Simulation summary

[r²SCAN] Ag12 Al3 Zn1 [P4/mmm, no. 123]: Ag 4d PDOS at EF (states/eV/Ag atom) = 0.050, Zn 3d PDOS at EF (states/eV/Zn atom) = 0.004, Al 3p PDOS at EF (states/eV/Al atom) = 0.59
[r²SCAN] Ca2 Cu2 Pd1 [Immm, no. 71]: Ca 3d PDOS at EF (states/eV/Ca atom) = 0.37, Pd 4d PDOS at EF (states/eV/Pd atom) = 0.16, Cu 3d PDOS at EF (states/eV/Cu atom) = 0.074
[r²SCAN] Ni1 Pd3 Sb2 [Ibam, no. 72]: Ni 3d PDOS at EF (states/eV/Ni atom) = 0.91, Pd 4d PDOS at EF (states/eV/Pd atom) = 0.40, Sb 5s PDOS at EF (states/eV/Sb atom) = 0.081, Sb 5p PDOS at EF (states/eV/Sb atom) = 0.66
[r²SCAN+rVV10] NbS₃-HP [P2₁/m, no. 11]: Nb 4d PDOS at EF (states/eV/Nb atom) = 0.28, S 3p PDOS at EF (states/eV/S atom) = 0.049
[r²SCAN] Sr3Ag2O5 [Immm]: Ag 4d PDOS at EF (states/eV/Ag atom) = 0.35, Sr 4d PDOS at EF (states/eV/Sr atom) = 0.016, O 2p PDOS at EF (states/eV/O atom) = 0.21
[r²SCAN] Ru2 W1 [C2/m, no. 12]: W 5d PDOS at EF (states/eV/W atom) = 0.61, Ru 4d PDOS at EF (states/eV/Ru atom) = 0.63
[r²SCAN] Ni1 S2 Sr1 [P4/nmm, no. 129]: Sr 4d PDOS at EF (states/eV/Sr atom) = 0.013, Ni 3d PDOS at EF (states/eV/Ni atom) = 0.21, S 3p PDOS at EF (states/eV/S atom) = 0.081
[r²SCAN] NaMnFeS3 [P21/m]: Mn 3d PDOS at EF (states/eV/Mn atom) = 0.37, Fe 3d PDOS at EF (states/eV/Fe atom) = 0.17, S 3p PDOS at EF (states/eV/S atom) = 0.20
[r²SCAN] Ga1 Sc3 Zn2 [P4/mmm, no. 123]: Sc 3d PDOS at EF (states/eV/Sc atom) = 1.18, Zn 3d PDOS at EF (states/eV/Zn atom) = 0.023, Ga 4s PDOS at EF (states/eV/Ga atom) = 0.016, Ga 4p PDOS at EF (states/eV/Ga atom) = 0.23
[r²SCAN] Cs3 F9 Na2 Sc1 [P3̄m1, no. 164]: Sc 3d PDOS at EF (states/eV/Sc atom) = 0.001, F 2p PDOS at EF (states/eV/F atom) = 0.57
[r²SCAN] MgAu2Ge [P21/m]: Au 5d PDOS at EF (states/eV/Au atom) = 0.085, Ge 4s PDOS at EF (states/eV/Ge atom) = 0.067, Ge 4p PDOS at EF (states/eV/Ge atom) = 0.56
[r²SCAN] As1 Co1 Sb1 [Pmn2₁, no. 31]: Co 3d PDOS at EF (states/eV/Co atom) = 0.46, Sb 5s PDOS at EF (states/eV/Sb atom) = 0.016, Sb 5p PDOS at EF (states/eV/Sb atom) = 0.18, As 4s PDOS at EF (states/eV/As atom) = 0.015, As 4p PDOS at EF (states/eV/As atom) = 0.15